{"compound": "C8H8Cu3Na2O16", "space_group": "P-1", "method": "r2SCAN+U+rVV10", "volume of the unit cell (Z = 1) [Å³]": 410.7}
{"compound": "Cd2SSe", "space_group": "P-4m2", "method": "optB86b-vdW", "volume of the unit cell [Å³]": 108.6, "number of formula units Z": 1}